Computed values

formula, symmetry, method, peak p-type ZT at 600 K with the lattice thermal conductivity scaled from 300 K
Sn2SiTe6, C2/c, "derived from AMSET without the carriers' screening of phonons (r2SCAN's bands fitted to HSE06's, with spin-orbit coupling), and from the phonons' Boltzmann equation (r2SCAN+rVV10)", 0.528